At the PET-OMAD-S (machine-learned potential) level, Si$_{2}$GeP$_{4}$ in P2$_{1}$/m, #11 shows a volume of the conventional unit cell of 303.7 Å³ and a number of formula units Z of 2.
At the MACE-MPA-0 (machine-learned potential) level, Ti2TaCr in P4/mmm shows a volume of the conventional unit cell (4 atoms) of 62.46 Å³.
At the SevenNet-l3i5 (machine-learned potential) level, Ag$_{3}$TlZrS$_{4}$ in P$\bar{4}$3m, #215 shows a volume of the conventional unit cell of 256.6 Å³ and a number of atoms in the cell of 9.
At the PBE+U level, Gd2Pt6Al2P in Amm2 shows a volume of the conventional unit cell (Z = 2) of 393.1 Å³.
According to r2SCAN+rVV10, YBO3 in Cmcm has a volume of the conventional unit cell (60 atoms) of 649.8 Å³.
At the SevenNet-l3i5 (machine-learned potential) level, Zn$_{3}$SSe$_{2}$ in P3m1, #156 shows a volume of the conventional unit cell (Z = 2) of 334.0 Å³.
According to DFT-PBE, rutile HfO$_{2}$ has a volume of the conventional unit cell of 76.14 Å³, a number of atoms in the cell of 6 and a volume per atom of 12.69 Å³.
According to r2SCAN+rVV10, Cu$_{4}$I$_{3}$Br in P$\bar{4}$3m, #215 has a volume of the conventional unit cell of 204.9 Å³ and a number of formula units Z of 1.
At the MACE-MPA-0+D3(BJ) (machine-learned potential) level, WMoS$_{2}$Se$_{2}$ in Pm, #6 shows a volume of the conventional unit cell of 226.9 Å³ and a number of atoms in the cell of 12.
At the hybrid DFT (HSE06) level, Ni2AuZn in P4/mmm (remark: doubtful: the cell isn't fully relaxed) shows a volume of the conventional unit cell of 54.58 Å³, a number of atoms in the cell of 4 and a volume per atom of 13.64 Å³.
According to DFT (LDA), γ-CuI has a volume of the conventional unit cell (8 atoms) of 202.6 Å³.
According to AM05, BaLa$_{3}$ in R$\bar{3}$m, #166 has a volume of the conventional unit cell (hexagonal axes) of 461.7 Å³ and a number of formula units Z of 3.
At the hybrid DFT (HSE06) level, La$_{2}$Ru$_{3}$Pt in R$\bar{3}$m, #166 shows a volume of the conventional unit cell (hexagonal axes, 18 atoms) of 340.9 Å³ and a volume per atom of 18.94 Å³.
At the TPSS level, CaF2-type PtAl$_{2}$ shows a volume of the conventional unit cell (Z = 4) of 207.8 Å³.
According to MACE-MPA-0 (machine-learned potential), TiSn3S8 in R-3m has a volume of the conventional unit cell (hexagonal axes, 36 atoms) of 825.1 Å³ and a volume per atom of 22.92 Å³.
At the DFT (r2SCAN) level, delafossite SmCuO$_{2}$ shows a volume of the conventional unit cell (hexagonal axes, 12 atoms) of 198.0 Å³.
According to PET-OMat-S (machine-learned potential), D022 VAl$_{3}$ has a volume of the conventional unit cell of 117.7 Å³ and a number of formula units Z of 2.
At the r2SCANh level, Ca$_{8}$PtGe$_{15}$O$_{40}$ in C2, #5 shows a volume of the conventional unit cell of 1388 Å³, a number of formula units Z of 2 and a volume per atom of 10.84 Å³.
According to MS-PBEl, Cs$_{2}$BiOF$_{5}$ in I4mm, #107 has a volume of the conventional unit cell (18 atoms) of 459.9 Å³.
According to r2SCAN+SOC, NbRh in P63/mmc has a volume of the conventional unit cell of 71.11 Å³ and a number of atoms in the cell of 4.
At the MACE-MPA-0 (machine-learned potential) level, Pb$_{7}$Se$_{3}$Te$_{4}$ in R3m, #160 shows a volume of the conventional unit cell (hexagonal axes) of 1391 Å³ and a number of atoms in the cell of 42.
According to r2SCANh, Mg$_{16}$S$_{15}$Br in I$\bar{4}$3m, #217 has a volume of the conventional unit cell (Z = 2) of 1476 Å³ and a volume per atom of 23.06 Å³.
At the DFT-PBE level, MgS$_{2}$ in R$\bar{3}$m, #166 shows a volume of the conventional unit cell (hexagonal axes, 9 atoms) of 188.8 Å³.
At the DFT (r2SCAN) level, Li$_{3}$Zn$_{2}$B$_{2}$O$_{5}$(BO$_{3}$) in Amm2, #38 shows a volume of the conventional unit cell of 301.1 Å³ and a number of formula units Z of 2.